First-principles data

Compound, Space group, Theory, Remark, Current spin polarization along the optimal direction [%], max. AM spin splitting [eV], Average AM spin splitting [eV]
Na2MnFe2(PO4)3, "C2/c, #15", r2SCAN+U, not an altermagnet, 0.00, 0.00, 0.000